| Crystal | Symmetry | Functional | Result |
|---|---|---|---|
| CaNi₃Ga₂ | P6/mmm | DFT-r2SCAN | energy above the ground-state hull 0.0 meV per atom; crystal binding energy relative to isolated atoms 4.08 eV/atom; density of states at the Fermi level 0.28 per eV per atom; γ_band 3.96 mJ/(mol K²); crystal density 6.65 g/cm³ |
| Ag6SeF12 | R-3 | DFT-r2SCAN | energy above the ground-state hull 32 meV per atom; crystal binding energy relative to isolated atoms 2.95 eV/atom; density of states at the Fermi level 0.42 per eV per atom; γ_band 18.8 mJ/(mol K²); crystal density 5.55 g/cm³ |
| SrScAu | P4/nmm | DFT-r2SCAN | energy above the ground-state hull 67 meV per atom; crystal binding energy relative to isolated atoms 3.67 eV/atom; density of states at the Fermi level 1.14 per eV per atom; γ_band 8.07 mJ/(mol K²); crystal density 6.38 g/cm³; energy of formation including the spin-orbit interaction -0.627 eV/atom |
| BaTi₂As₂ | I4/mmm | DFT-r2SCAN | energy above the ground-state hull 80 meV per atom; crystal binding energy relative to isolated atoms 4.50 eV/atom; density of states at the Fermi level 0.80 per eV per atom; γ_band 9.45 mJ/(mol K²); crystal density 5.38 g/cm³ |
| Ba3CuFe2O9 | P-3m1 | r2SCAN+U | energy above the ground-state hull 100 meV per atom; density of states at the Fermi level 0.38 per eV per atom; γ_band 13.3 mJ/(mol K²); crystal density 6.54 g/cm³ |
| Y₂PTe | R3̄m | r2SCAN+rVV10 | energy above the ground-state hull 15 meV per atom; crystal binding energy relative to isolated atoms 5.51 eV/atom; density of states at the Fermi level 0.37 per eV per atom; γ_band 3.52 mJ/(mol K²); crystal density 5.44 g/cm³; energy of formation including the spin-orbit interaction -1.819 eV/atom |
| Ti₆AlBi | Amm2 | DFT-r2SCAN | energy above the ground-state hull 33 meV per atom; crystal binding energy relative to isolated atoms 4.46 eV/atom; density of states at the Fermi level 0.72 per eV per atom; γ_band 13.60 mJ/(mol K²); crystal density 6.11 g/cm³; energy of formation including the spin-orbit interaction -0.193 eV/atom |
| VPd15Bi4 | P4/mmm | DFT-r2SCAN | energy above the ground-state hull 24 meV per atom; crystal binding energy relative to isolated atoms 3.99 eV/atom; density of states at the Fermi level 0.58 per eV per atom; γ_band 27.4 mJ/(mol K²); crystal density 12.32 g/cm³; energy of formation including the spin-orbit interaction -0.180 eV/atom |
| Nb2PdAl | P4/mmm | DFT-r2SCAN | energy above the ground-state hull 87 meV per atom; crystal binding energy relative to isolated atoms 5.52 eV/atom; density of states at the Fermi level 0.61 per eV per atom; γ_band 5.72 mJ/(mol K²); crystal density 8.13 g/cm³ |
| Ti2CrPt2CuAl2 | P-4m2 | DFT-r2SCAN | energy above the ground-state hull 52 meV per atom; crystal binding energy relative to isolated atoms 5.12 eV/atom; density of states at the Fermi level 0.35 per eV per atom; γ_band 6.56 mJ/(mol K²); crystal density 9.65 g/cm³; energy of formation including the spin-orbit interaction -0.703 eV/atom |
| AcPa₂O₆ | P3̄m1 | DFT-r2SCAN | energy above the ground-state hull 0.0 meV per atom; crystal binding energy relative to isolated atoms 7.61 eV/atom; density of states at the Fermi level 0.32 per eV per atom; γ_band 6.75 mJ/(mol K²); crystal density 9.95 g/cm³; energy of formation including the spin-orbit interaction -3.922 eV/atom |
| LaPt₂Ga₂ | P4/nmm | DFT-r2SCAN | energy above the ground-state hull 0.0 meV per atom; crystal binding energy relative to isolated atoms 5.27 eV/atom; density of states at the Fermi level 0.67 per eV per atom; γ_band 7.90 mJ/(mol K²); crystal density 11.36 g/cm³; energy of formation including the spin-orbit interaction -1.057 eV/atom |